DFT results

PET-MAD, on structures that it relaxed and DFT didn't run on D022 TaAl3 [I4/mmm], (112) surface (remark: on (112), O next to Ta, H to Al and Ta) finished: machine-learned force field (MLFF) energy of side-by-side H2O dissociation products at MLFF-optimized geometries = -1.27 eV